Simulation summary

PBEsol run on hexagonal PdAl2 [P-62m, hexagonal] finished: cell volume V (9 atoms) = 134.6 Å³
WC run on Na2Te [Fm-3m] finished: unit cell volume = 385.2 Å³, number of atoms in the cell = 12, volume per atom = 32.10 Å³
SevenNet-0 (machine-learned potential) run on monoclinic Ca2ScRuO6 [C2/m, monoclinic] finished: cell volume V (Z = 2) = 246.5 Å³
r2SCAN+D3(BJ) run on monoclinic AgP2SbSe6 [C2, monoclinic] finished: volume of the unit cell (20 atoms) = 512.3 Å³
r2SCAN+rVV10 run on monoclinic Zn3HfS5 [Pm, monoclinic] finished: unit-cell volume (Z = 1) = 182.8 Å³
PBEsol run on ZrSi2O [Cmmm] finished: unit cell volume (Z = 4) = 233.0 Å³
r2SCAN run on tetragonal ordered CdS0.375Se0.5Te0.125 [P4/mmm, tetragonal] finished: cell volume = 365.2 Å³, number of atoms in the cell = 16, volume per atom = 22.83 Å³
PBEsol run on LiWO3 [R-3c] finished: unit cell volume (hexagonal axes) = 312.3 Å³, number of formula units Z = 6